Calculated properties

tetragonal La6FeCoIn2(101) (space group I4mm), top layer La3In, then Fe; r2SCAN meta-GGA; vacuum work function: 2.9 eV